| Crystal | Space group | Theory | Vertical energy gap from the conduction band edge to the next band up [eV] | Minimum VB1–VB2 splitting over states near the VBM [eV] | Smallest principal effective mass of holes [m0] | Largest principal effective mass of holes [m0] | Splitting between the spin-up and spin-down valence band maxima [eV] | Energy separation between the highest and second-highest valence bands at the VBM k-point [eV] |
|---|---|---|---|---|---|---|---|---|
| Ag2GeTe2S | Cmc21 | r2SCAN+rVV10 | 0.73 | 0.16 | 0.50 | 1.76 | 0.00 | 0.38 |
| Bi2WO6 | Aea2 | r2SCAN+rVV10 | 1.06 | 0.15 | 2.26 | 6.87 | 0.00 | 0.43 |